Calculated properties

Compound  Space group  Functional  Result
NbGaS$_{4}$  P2/m, monoclinic  PBE+D3(BJ)  conventional cell volume 116.6 Å³; number of formula units Z 1
FeW$_{2}$B$_{2}$  Immm, orthorhombic  DFT-r2SCAN  conventional cell volume (Z = 2) 103.4 Å³; volume per atom 10.34 Å³
spinel Cu$_{2}$GeO$_{4}$  I4$_{1}$/amd, tetragonal  r2SCAN+U  conventional cell volume 297.9 Å³; number of atoms in the cell 28
RbH$_{2}$SeI  Pmma, orthorhombic  r2SCAN+rVV10  conventional cell volume (10 atoms) 312.5 Å³
Al$_{11}$Mn$_{4}$  P-1, triclinic  DFT-PBEsol  conventional cell volume 205.5 Å³; number of formula units Z 1
HfSc$_{8}$B$_{12}$N$_{2}$F  P-3m1, trigonal  DFT-r2SCAN  conventional cell volume (24 atoms) 251.8 Å³
InSbTe2S  Cm  HSE06+D3(BJ)  conventional cell volume (20 atoms) 555.5 Å³; volume per atom 27.77 Å³
SnInIBr$_{2}$  Cm, monoclinic  DFT-r2SCAN  conventional cell volume 438.4 Å³; number of atoms in the cell 10